Mn3CoB4 (space group Pm)
functional: DFT-PBEsol
mean spin polarisation of a current that phonons alone scatter: -17 %
largest spin polarisation along any direction of a current that phonons alone scatter: 44 %
size of the mean spin polarisation of a current that phonons alone scatter: 17 %
phonon-limited resistivity at 300 K along the best direction: 52.75 μΩ cm